Calculated properties

Q: What does DFT-PBEsol give for NbSiC2 in P3m1?
A: The unit cell volume (8 atoms) is 96.82 Å³ and the volume per atom is 12.10 Å³.

Q: What does SCAN give for SiO$_2$ in I4$_1$/amd, no. 141?
A: The unit cell volume (12 atoms) is 102.3 Å³ and the volume per atom is 8.524 Å³.